formula & space group & functional & average electron transit velocity for the first 50 nm traveled in a 100 kV/cm field [10⁷ cm/s] & v_drift (electrons, F = 100 kV/cm) [10⁷ cm/s] \\
\hline
tetragonal Zn2GeS4 & I-42m, no. 121 & ensemble Monte Carlo (on r2SCAN's valleys corrected by HSE06) & 1.19 & 1.10 \\
tetragonal AgZn2InTe4 & I-42m, no. 121 & ensemble Monte Carlo (on r2SCAN's valleys corrected by HSE06) & 4.10 & 0.46 \\